Calculated properties

Compound, Symmetry, Functional, Result
NiRhPtGe, Fmmm, DFT (r2SCAN), local magnetic moment on Ni 0.58 μB; local magnetic moment on Rh 0.33 μB; local magnetic moment on Pt 0.11 μB
Br₆NpRb₃, #14, r2SCAN+U, local magnetic moment on Np 3.78 μB
BaBrPYb, #160, r2SCAN+rVV10, local magnetic moment on Yb 0.09 μB
BaSrRhO3, C2/m, DFT (r2SCAN), local magnetic moment on Rh 0.58 μB
Na₂Pa₂PuSe₆, #12, r2SCAN+rVV10, local magnetic moment on Pa 1.11 μB; local magnetic moment on Pu 5.12 μB